Simulation summary

At the PBEsol level, NaLaMn2O6 (P4/mmm) (remark: not the ground state) shows a cell volume of 106.5 Å³, a number of atoms in the cell of 10 and a volume per atom of 10.65 Å³.
At the HSE06 level, Li₂Zn₂InGaP₄ (Pmm2) shows a unit cell volume of 186.1 Å³, a number of atoms in the cell of 10 and a volume per atom of 18.61 Å³.
At the BEEF-vdW level, TaCo₂B₄ (Immm) shows a conventional cell volume of 119.2 Å³ and a number of atoms in the cell of 14.
According to SevenNet-l3i5 (machine-learned potential), BaZnGe (P4/nmm) has a unit cell volume (Z = 2) of 166.9 Å³ and a volume per atom of 27.81 Å³.
According to PET-OMAD-S+D3(BJ) (machine-learned potential), WSSe (P-3m1) has a unit cell volume of 106.1 Å³, a number of atoms in the cell of 6 and a volume per atom of 17.68 Å³.
At the r²SCAN+U+rVV10 level, CoSnF₄ (P2₁/c) shows a unit cell volume of 342.7 Å³ and a number of atoms in the cell of 24.
According to r2SCAN, Hf₈Sb₃As (Amm2) has a cell volume V of 507.1 Å³ and a number of formula units Z of 2.
At the LDA level, Ti₂CoIrAs₂ (P-4m2) shows a cell volume V of 91.20 Å³ and a number of atoms in the cell of 6.
According to r2SCAN, K₃AgCoO₄ (C2) has a unit cell volume (Z = 2) of 389.0 Å³.
According to PET-OMat-S (machine-learned potential), RuGe₂ (Fm-3m) has a volume of the unit cell (Z = 4) of 209.8 Å³ and a volume per atom of 17.48 Å³.
At the HSE06 level, Ca₃SnH₂ (Cmcm) shows a conventional cell volume (Z = 4) of 529.7 Å³ and a volume per atom of 22.07 Å³.
According to MACE-MPA-0 (machine-learned potential), NaLi₅O₆ (Cm) has a volume of the unit cell of 245.4 Å³ and a number of atoms in the cell of 24.